Simulation summary

- monoclinic Sc4Se5 (scandium selenide) in C2/c, #15: r2SCAN+rVV10 unit cell volume (72 atoms) 1575 Å³